* CuGaSTe (Cc, monoclinic): r²SCAN shifted to the HSE06 gap computed onset above band gap 0.16 eV, onset of direct absorption at 10 per μm 2.53 eV, direct absorption at 589 nm 4.0 per μm, efficiency of an ideal solar cell 0.5 μm thick by direct absorption 25.7 %
* O6Sr2YZr (P2_1/c, monoclinic): r²SCAN resistivity times mean free path along worst axis 63.2 ×10⁻¹⁶ Ω m², spin polarisation of current -100 %
* CdGa4Sb4S (R3m): r²SCAN+rVV10 mean on site force constant (Cd) 73 N/m, mean on site force constant (Ga) 139 N/m, mean on site force constant (Sb) 158 N/m, mean on site force constant (S) 111 N/m
* Zn3MoN4 (Pmn21), -3% biaxial strain in the (001) plane: GGA-PBEsol energy relative to the unstrained cell 19.49 meV/atom, mean in-plane stress, positive in tension -8.903 GPa
* Cs3ReO5 (Cmcm): r²SCAN gap slope with pressure 3.9 meV/GPa, computed gap slope with log volume -0.12 eV, computed least direct gap slope with log volume 0.07 eV, hydrostatic bulk modulus 31.2 GPa
* FrGdMnSe3 (Cmcm, orthorhombic): r²SCAN+rVV10 field gradient Vzz (Fr) 14.6 ×10²¹ V/m², field gradient's asymmetry (Fr) 0.34, field gradient Vzz (Gd) 6.19 ×10²¹ V/m², field gradient's asymmetry (Gd) 0.47, quadrupole coupling size (Gd) 190 MHz, highest NQR line (Gd) 98.6 MHz
* Cu3O12Ru4 (Im-3, cubic): r²SCAN density 6.61 g/cm³, energy above competing phases -6 meV/atom, cohesive energy 4.75 eV/atom, states at Fermi level 0.25 per eV per atom
* strontium tetraborate (Pmn2_1, orthorhombic), (100) slab, top layer half a layer of SrO, then B, from the bulk band edges: r²SCAN surface electron affinity -2.7 eV
* Ca7Mg3 (C2/m, monoclinic): r²SCAN bulk modulus 21 GPa
* AlFeLa2O6 (R-3, rhombohedral): r²SCAN+U electron density of states mass 5.4 m_e, effective density of conduction states at 300 K 3.1e+20 per cm³, distance to the next conduction band of its spin 0.10 eV, hole mass 3.2 m_e, hole density of states mass 6.4 m_e, effective density of valence states at 300 K 4e+20 per cm³
* Ca2Ge3O8 (C2/m), O vacancy, site 8j at 0.1 0.22 0.89: HSE (remark: further charges may be stable) transition level above valence band (+2/0) 2.93 eV, transition level below conduction band (+2/0) 2.13 eV
* CoCuS4Sn (Imma, orthorhombic): HSE computed least direct gap 1.39 eV, computed band gap with spin-orbit coupling 1.39 eV, computed least direct gap with spin-orbit coupling 1.39 eV